Calculated properties

1. lanthanum yttrium gold germanide LaYAu2Ge2 (P3m1): DFT (r2SCAN) CIELAB lightness 81, CIELAB a* (+ red, − green) 1, b* (CIELAB color) 12, CIELAB chroma C* 12
2. ZrPdGeSi (Pmn21): DFT (r2SCAN) lowest q = 0 optical phonon frequency ν_opt (minus sign if imaginary) 50.97 cm^-1
3. KAgPuS3 (Cmcm): r2SCAN+rVV10 K 3p electron count per atom (filled states) 6.0, occupied K 3p band center relative to the valence band maximum -13.52 eV, Ag 4d electron count per atom (filled states) 9.7, occupied Ag 4d band center relative to the valence band maximum -4.07 eV, Pu 6d electron count per atom (filled states) 2.5, Pu 5f electron count per atom (filled states) 5.1
4. cobalt silicide Co3Si (Pm-3m): DFT (r2SCAN) Co magnetic moment 1.57 μB, Si magnetic moment -0.06 μB
5. SrNiZn3 (Cmcm): DFT (r2SCAN) ε′(633 nm) -4.8, imaginary part of the relative permittivity at 633 nm 17
6. WNiPt intermetallic (Imm2): DFT (r2SCAN) unscreened Drude ħω_p 5.37 eV, smallest principal value of unscreened ħω_p 3.53 eV, lowest bulk plasmon energy 14.31 eV, percentage of solar radiation absorbed by an opaque slab 39 %, visible light transmittance of a 10 nm film 14 %, spectral width of the indefinite-permittivity range 0.00 eV
7. BaZrSi2O7 (P21/c): DFT (r2SCAN) O 2p electron count per atom (filled states) 5.1, occupied O 2p band center relative to the valence band maximum -2.24 eV
8. potassium sodium gadolinium chloride K2NaGdCl6 (Fm-3m): r2SCAN+rVV10 shifted to the HSE06 gap direct-transition absorption onset at α = 10 × 10⁴ cm⁻¹ 7.40 eV, α_direct at λ = 589 nm 0.00 per μm, ideal solar conversion efficiency of a 0.5 micron thick PV cell without phonon-assisted absorption 0.0 %